compound  symmetry  case  functional  remark  result
strontium iridium phosphide SrIr₂P₂  P3₂21, trigonal  electrons in the conduction band  r²SCAN+SOC  The undoped crystal's own electrons and holes change the coefficient by 10 μV/K or more up to 10¹⁸ per cm³ at 300 K, up to 10²⁰ at 600 K and up to 10²⁰ at 900 K, and the second set's often at heavier doping and lower temperature too. Those values hang on the gap, and on giving electrons and holes the same relaxation time. r2SCAN usually makes a gap too narrow. HSE06 gives these bands a gap of 0.51 eV  Seebeck coefficient at 300 K (doping 1e+18 per cm³) -473 μV/K; Seebeck coefficient at 300 K (doping 1e+19 per cm³) -385 μV/K; Seebeck coefficient at 300 K (doping 1e+20 per cm³) -204 μV/K; Seebeck coefficient at 300 K (doping 1e+21 per cm³) -81 μV/K
rubidium copper chloride Rb₂CuCl₃  Pnma, orthorhombic  electrons in the conduction band  HSE06+SOC  -  Seebeck coefficient at 300 K (doping 1e+18 per cm³) -380 μV/K; Seebeck coefficient at 300 K (doping 1e+19 per cm³) -192 μV/K; Seebeck coefficient at 300 K (doping 1e+20 per cm³) -63 μV/K
K2BaCr2O8  R-3m  holes  r²SCAN+SOC  -  Seebeck coefficient at 300 K (doping 1e+18 per cm³) 671 μV/K; Seebeck coefficient at 300 K (doping 1e+19 per cm³) 472 μV/K; Seebeck coefficient at 300 K (doping 1e+20 per cm³) 276 μV/K; Seebeck coefficient at 300 K (doping 1e+21 per cm³) 107 μV/K
titanium trisulphide  Cmcm, orthorhombic  electrons in the conduction band  HSE06+SOC  -  Seebeck coefficient at 300 K (doping 1e+18 per cm³) -504 μV/K; Seebeck coefficient at 300 K (doping 1e+19 per cm³) -309 μV/K; Seebeck coefficient at 300 K (doping 1e+20 per cm³) -134 μV/K; Seebeck coefficient at 300 K (doping 1e+21 per cm³) -37 μV/K
Hf2TiO6  P42/mnm  holes  r²SCAN+SOC  -  Seebeck coefficient at 300 K (doping 1e+18 per cm³) 587 μV/K; Seebeck coefficient at 300 K (doping 1e+19 per cm³) 389 μV/K; Seebeck coefficient at 300 K (doping 1e+20 per cm³) 199 μV/K; Seebeck coefficient at 300 K (doping 1e+21 per cm³) 58 μV/K
barium magnesium hydride BaMgH₄  Cmcm, orthorhombic  electrons in the conduction band  r²SCAN+SOC  -  Seebeck coefficient at 300 K (doping 1e+18 per cm³) -525 μV/K; Seebeck coefficient at 300 K (doping 1e+19 per cm³) -328 μV/K; Seebeck coefficient at 300 K (doping 1e+20 per cm³) -151 μV/K; Seebeck coefficient at 300 K (doping 1e+21 per cm³) -62 μV/K
CdMg₂SeS₂  Cmc2₁, orthorhombic  electrons in the conduction band  r²SCAN+SOC  -  Seebeck coefficient at 300 K (doping 1e+18 per cm³) -315 μV/K; Seebeck coefficient at 300 K (doping 1e+19 per cm³) -137 μV/K; Seebeck coefficient at 300 K (doping 1e+20 per cm³) -37 μV/K
Ba3La4O9  R3  electrons  r²SCAN+SOC  -  Seebeck coefficient at 300 K (doping 1e+18 per cm³) -441 μV/K; Seebeck coefficient at 300 K (doping 1e+19 per cm³) -248 μV/K; Seebeck coefficient at 300 K (doping 1e+20 per cm³) -90 μV/K; Seebeck coefficient at 300 K (doping 1e+21 per cm³) -1 μV/K
ZnGe2F6  C2/c  holes  r²SCAN+SOC  -  Seebeck coefficient at 300 K (doping 1e+18 per cm³) 586 μV/K; Seebeck coefficient at 300 K (doping 1e+19 per cm³) 389 μV/K; Seebeck coefficient at 300 K (doping 1e+20 per cm³) 200 μV/K; Seebeck coefficient at 300 K (doping 1e+21 per cm³) 55 μV/K
CsMgI3  P63/mmc  electrons  HSE06+SOC  -  Seebeck coefficient at 300 K (doping 1e+18 per cm³) -448 μV/K; Seebeck coefficient at 300 K (doping 1e+19 per cm³) -256 μV/K; Seebeck coefficient at 300 K (doping 1e+20 per cm³) -101 μV/K; Seebeck coefficient at 300 K (doping 1e+21 per cm³) -26 μV/K
mercury(II) sulfide  P6₃/m, hexagonal  positive charge carriers (holes)  r²SCAN+SOC  The undoped crystal's own electrons and holes change the coefficient by 10 μV/K or more up to 10¹⁸ per cm³ at 300 K, up to 10¹⁹ at 600 K and up to 10²⁰ at 900 K, and the second set's often at heavier doping and lower temperature too. Those values, of which some even have their sign reversed, hang on the gap, and on giving electrons and holes the same relaxation time. r2SCAN usually makes a gap too narrow. HSE06 gives these bands a gap of 0.67 eV  Seebeck coefficient at 300 K (doping 1e+18 per cm³) 209 μV/K; Seebeck coefficient at 300 K (doping 1e+19 per cm³) 191 μV/K; Seebeck coefficient at 300 K (doping 1e+20 per cm³) 68 μV/K
Cu2InGaSe4  I-4  holes  HSE06+SOC  -  Seebeck coefficient at 300 K (doping 1e+18 per cm³) 501 μV/K; Seebeck coefficient at 300 K (doping 1e+19 per cm³) 307 μV/K; Seebeck coefficient at 300 K (doping 1e+20 per cm³) 142 μV/K; Seebeck coefficient at 300 K (doping 1e+21 per cm³) 60 μV/K
Ge₃Se₂S  C2/m, monoclinic  positive charge carriers (holes)  r²SCAN+SOC  The undoped crystal's own electrons and holes change the coefficient by 10 μV/K or more up to 10¹⁸ per cm³ at 300 K, up to 10¹⁹ at 600 K and up to 10¹⁹ at 900 K, and the second set's often at heavier doping and lower temperature too. Those values hang on the overlap, and on giving electrons and holes the same relaxation time. r2SCAN can close a real gap. HSE06 gives these bands a gap of 0.15 eV  Seebeck coefficient at 300 K (doping 1e+18 per cm³) 105 μV/K; Seebeck coefficient at 300 K (doping 1e+19 per cm³) 83 μV/K; Seebeck coefficient at 300 K (doping 1e+20 per cm³) 39 μV/K
HfOSe  P213  holes  HSE06+SOC  -  Seebeck coefficient at 300 K (doping 1e+18 per cm³) 518 μV/K; Seebeck coefficient at 300 K (doping 1e+19 per cm³) 322 μV/K; Seebeck coefficient at 300 K (doping 1e+20 per cm³) 142 μV/K; Seebeck coefficient at 300 K (doping 1e+21 per cm³) 39 μV/K
barium tin oxide BaSn₂O₃  C2/c, monoclinic  electrons in the conduction band  HSE06+SOC  -  Seebeck coefficient at 300 K (doping 1e+18 per cm³) -577 μV/K; Seebeck coefficient at 300 K (doping 1e+19 per cm³) -378 μV/K; Seebeck coefficient at 300 K (doping 1e+20 per cm³) -182 μV/K; Seebeck coefficient at 300 K (doping 1e+21 per cm³) -32 μV/K
lithium molybdenum oxide Li₄MoO₅  P-1, triclinic  electrons in the conduction band  r²SCAN+SOC  -  Seebeck coefficient at 300 K (doping 1e+18 per cm³) -730 μV/K; Seebeck coefficient at 300 K (doping 1e+19 per cm³) -532 μV/K; Seebeck coefficient at 300 K (doping 1e+20 per cm³) -334 μV/K; Seebeck coefficient at 300 K (doping 1e+21 per cm³) -145 μV/K
Ga2SbP  P-4m2  holes  r²SCAN+SOC  The undoped crystal's own electrons and holes change the coefficient by 10 μV/K or more up to 10¹⁸ per cm³ at 600 K and up to 10¹⁹ at 900 K, and the second set's often at heavier doping and lower temperature too. Those values, of which some even have their sign reversed, hang on the gap, and on giving electrons and holes the same relaxation time. r2SCAN usually makes a gap too narrow. HSE06 gives these bands a gap of 0.68 eV  Seebeck coefficient at 300 K (doping 1e+18 per cm³) 291 μV/K; Seebeck coefficient at 300 K (doping 1e+19 per cm³) 149 μV/K; Seebeck coefficient at 300 K (doping 1e+20 per cm³) 82 μV/K
K2AgP  Cmcm  electrons  r²SCAN+SOC  -  Seebeck coefficient at 300 K (doping 1e+18 per cm³) -404 μV/K; Seebeck coefficient at 300 K (doping 1e+19 per cm³) -214 μV/K; Seebeck coefficient at 300 K (doping 1e+20 per cm³) -71 μV/K; Seebeck coefficient at 300 K (doping 1e+21 per cm³) -31 μV/K
cubic zirconium(IV) oxide  -  positive charge carriers (holes)  r²SCAN+SOC  -  Seebeck coefficient at 300 K (doping 1e+18 per cm³) 628 μV/K; Seebeck coefficient at 300 K (doping 1e+19 per cm³) 430 μV/K; Seebeck coefficient at 300 K (doping 1e+20 per cm³) 238 μV/K; Seebeck coefficient at 300 K (doping 1e+21 per cm³) 85 μV/K
LiNbO3-type ZnPbO₃  -  electrons in the conduction band  HSE06+SOC  -  Seebeck coefficient at 300 K (doping 1e+18 per cm³) -286 μV/K; Seebeck coefficient at 300 K (doping 1e+19 per cm³) -115 μV/K; Seebeck coefficient at 300 K (doping 1e+20 per cm³) -30 μV/K
double perovskite PtMgLa₂O₆  -  positive charge carriers (holes)  HSE06+SOC  -  Seebeck coefficient at 300 K (doping 1e+18 per cm³) 599 μV/K; Seebeck coefficient at 300 K (doping 1e+19 per cm³) 402 μV/K; Seebeck coefficient at 300 K (doping 1e+20 per cm³) 213 μV/K; Seebeck coefficient at 300 K (doping 1e+21 per cm³) 73 μV/K
strontium hafnium tin oxide Sr₂HfSnO₆  P2₁/c, monoclinic  positive charge carriers (holes)  r²SCAN+SOC  -  Seebeck coefficient at 300 K (doping 1e+18 per cm³) 760 μV/K; Seebeck coefficient at 300 K (doping 1e+19 per cm³) 562 μV/K; Seebeck coefficient at 300 K (doping 1e+20 per cm³) 364 μV/K; Seebeck coefficient at 300 K (doping 1e+21 per cm³) 169 μV/K
bismuth sulphide  C2/m, monoclinic  electrons in the conduction band  r²SCAN+SOC  The undoped crystal's own electrons and holes change the coefficient by 10 μV/K or more up to 10¹⁸ per cm³ at 600 K and up to 10¹⁹ at 900 K, and the second set's often at heavier doping and lower temperature too. Those values hang on the gap, and on giving electrons and holes the same relaxation time. r2SCAN usually makes a gap too narrow. HSE06 gives these bands a gap of 0.62 eV  Seebeck coefficient at 300 K (doping 1e+18 per cm³) -342 μV/K; Seebeck coefficient at 300 K (doping 1e+19 per cm³) -162 μV/K; Seebeck coefficient at 300 K (doping 1e+20 per cm³) -55 μV/K
RhPS4  P-1  electrons  HSE06+SOC  -  Seebeck coefficient at 300 K (doping 1e+18 per cm³) -569 μV/K; Seebeck coefficient at 300 K (doping 1e+19 per cm³) -373 μV/K; Seebeck coefficient at 300 K (doping 1e+20 per cm³) -190 μV/K; Seebeck coefficient at 300 K (doping 1e+21 per cm³) -67 μV/K